Computed values

Calculations on Nb<sub>2</sub>AuAl<sub>3</sub> [P4/mmm] with rev-vdW-DF2 yield a cell volume per atom of 16.5 Å³/atom.
With r2SCAN+U, we obtain for Rb<sub>4</sub>NaNp<sub>3</sub>O<sub>12</sub> [I4/mmm] an oxygen 2p occupation number per atom of 4.6 and a normalized first moment of the occupied O 2p projected density of states about the VBM of -1.98 eV.